First-principles data

Crystal & Space group & Method & Remark & Mixing energy relative to Cd$_{4}$SSeTe$_{2}$ and Hg$_{4}$SSeTe$_{2}$ in the P$\bar{4}$2m structure [meV/atom] \\
\hline
Cd3HgSSeTe2 & Cm & PBE0 & doubtful: it includes the strain energy of another functional's geometry & 2.172 \\